Simulation summary

r²SCAN+rVV10 run on tetragonal Mg2Pt5P2 (No. 123) finished: formation energy from the elements = -0.73 eV per atom
r²SCAN run on monoclinic BeP2 (No. 14) finished: formation energy from the elements = -0.40 eV per atom
PBEsol run on monoclinic CsVSe2 (No. 15) finished: formation energy from the elements = -0.94 eV per atom
r²SCAN run on orthorhombic SrAu2Ga (No. 62) finished: formation energy from the elements = -0.67 eV per atom
r²SCAN run on trigonal V6CrAl2 (No. 164) finished: formation energy from the elements = -0.09 eV per atom
MS0 run on trigonal Mg2LaAs2 (No. 164) (remark: doubtful: it includes the strain energy of another functional's geometry) finished: formation energy from the elements = -1.01 eV per atom
r²SCAN run on Co3RuGa4 (Pmmm) finished: formation energy from the elements = -0.23 eV per atom
r²SCAN run on triclinic Ba11SrLu23AgO48 (No. 1) finished: formation energy from the elements = -3.42 eV per atom